Crystal; Space group; Functional; Remark; ν (strongest Raman line) [cm-1]
K2ZnSnAs2; P3m1; DFT (r2SCAN); with a line 91% as strong at 251 cm⁻¹; 181